DFT results

Crystal & Symmetry & System & Functional & VBM depth below vacuum [eV] \\
\hline
K2H7P3O9 & P-1 & (001) surface, ending in KO2 over K, from the bulk band edges & r2SCAN & 7.37 \\
CdZn2S3 & C2221 & (310) surface plane & r2SCAN & 6.29 \\
weberite-type Gd3NbO7 & C2221 & (011) surface plane, O termination above O and O, from the bulk band edges & r2SCAN & 6.28 \\
K2Mn3S4 & P2/c & (100) surface, ending in half a plane of K over 2 S, from the bulk band edges & HSE06 & 3.06 \\
KLiAgSbS4 & I-4 & (100) surface plane & r2SCAN+rVV10 & 5.77 \\
Ba2VO(PO4)2 & C2/c & (110) surface, ending in O over O and BaO, from the bulk band edges & HSE06 & 6.17 \\
C2H3CuN4S & P21/c & (101) surface, ending in H (out of NH) over H (out of NH), C (out of CHS), HS (out of CHS), N (out of NH), CuCN, N, N (out of NH) and NH, from the bulk band edges & HSE06 & 5.16 \\
Ca3FeN3 & Cmcm & (001) surface, 12.4 Å film & HSE06 & 3.04 \\
C20H44Li2N4 & P-1 & (10-1) surface plane, H (out of C2H3) termination above H, H, CH, H, H, C2H2 (out of C2H3) and H, from the bulk band edges & r2SCAN+rVV10 & 3.63 \\
CaZrV2O8 & I-4m2 & (100) surface, 10.5 Å film & HISS+SOC & 9.10 \\
TlGaSe2 & P41212 & (001) surface plane & r2SCAN+rVV10 & 5.39 \\
RbSc3F10 & Pmma & (001) surface plane, a half layer of Sc termination above Rb, from the bulk band edges & HSE06 & 10.00 \\